DFT results

ZrMo2SiC4 (space group #156) (biaxial ε∥ = -0.5%, (11-20) plane) was studied in DFT-r2SCAN, where its electronic density of states near the Fermi level (within about 0.2 eV) equals 0.325 states/eV per atom, its strain energy per atom equals 0.602 meV atom⁻¹ and its average in-plane normal stress (+ tensile, − compressive) equals -1.454 GPa.